DFT results

With r2SCAN shifted to the HSE06 gap + spin-orbit coupling, we obtain for Na2TlBiSe4 (P2/m) a theoretical absorption onset relative to the band gap of 0.74 eV, a direct-transition absorption onset at α = 10 × 10⁴ cm⁻¹ of 1.64 eV, an absorption coefficient at 589 nm from direct transitions of 10 per μm and a theoretical maximum power conversion efficiency of a 0.5 μm thick solar cell from direct absorption of 5.6 %.
Calculations on Cd2Sn2AsP3 (C2) with r2SCAN+rVV10 shifted to the HSE06 gap yield a theoretical absorption onset relative to the band gap of 0.13 eV, a direct-transition absorption onset at α = 10 × 10⁴ cm⁻¹ of 2.17 eV, an absorption coefficient at 589 nm from direct transitions of 8.8 per μm and a theoretical maximum power conversion efficiency of a 0.5 μm thick solar cell from direct absorption of 27.6 %.
With r2SCAN shifted to the HSE06 gap + spin-orbit coupling, we obtain for Li2ZnAt4 (I-42m) a theoretical absorption onset relative to the band gap of 0.03 eV, a direct-transition absorption onset at α = 10 × 10⁴ cm⁻¹ of 3.27 eV, an absorption coefficient at 589 nm from direct transitions of 0.00 per μm and a theoretical maximum power conversion efficiency of a 0.5 μm thick solar cell from direct absorption of 13.5 %.
Calculations on Na3Bi2PuTe6 (C2/m) with r2SCAN+rVV10 shifted to the HSE06 gap yield a theoretical absorption onset relative to the band gap of 0.11 eV, a direct-transition absorption onset at α = 10 × 10⁴ cm⁻¹ of 3.06 eV, an absorption coefficient at 589 nm from direct transitions of 0.14 per μm and a theoretical maximum power conversion efficiency of a 0.5 μm thick solar cell from direct absorption of 15.4 %.